When an As-on-Au substitution in L12 Au3Cu (1-in-24 replacement) is calculated with r2SCAN (remark: doubtful), the density of states within about 0.4 eV of the Fermi level is 0.315 states/eV per atom.
We ran r²SCAN+SOC on Sb substituting for Mo in γ-MoC in P-6m2 (1 in 18) and found that its density of states within about 0.4 eV of the Fermi level is 0.262 states/eV per atom.
When Hf3Al5B in R32 is calculated with PBEsol, the density of states within about 0.4 eV of the Fermi level is 0.385 states/eV per atom, the shear modulus (Hill average) is 64.51 GPa, the Young's modulus (Hill average) is 165.1 GPa, the highest zone-centre vibration of the computed cell is 469.4 cm⁻¹, the Poisson's ratio (Hill average) is 0.279 and the longitudinal speed of sound in a polycrystal is 5.190 km/s.
When Sn substituting for Ti in ScTiO in P4/nmm (1 in 8) is calculated with r2SCAN, the density of states within about 0.4 eV of the Fermi level is 0.621 states/eV per atom.
We ran PBEsol on pyrite LiO2 (P = 10 GPa) and found that its density of states within about 0.4 eV of the Fermi level is 1.069 states/eV per atom.
When Zr3VSe8 in R-3m is calculated with HSE06, the density of states within about 0.4 eV of the Fermi level is 0.276 states/eV per atom, the spin polarisation near the Fermi level is 37.15 % and the largest spin moment on one atom is 1.837 μB.
When Ag5Pd3 in C2/m is calculated with r2SCAN, the density of states within about 0.4 eV of the Fermi level is 0.353 states/eV per atom and the energy of mixing from Ag and Pd in the P63/mmc structure is -75.54 meV/atom.
We ran r²SCAN+SOC on Nb3WO8 in Pm-3m (+2.4% uniaxial strain along [111]) and found that its density of states within about 0.4 eV of the Fermi level is 1.074 states/eV per atom, its energy relative to the unstrained cell is 2.524 meV/atom and its uniaxial stress, positive in tension is 3.930 GPa.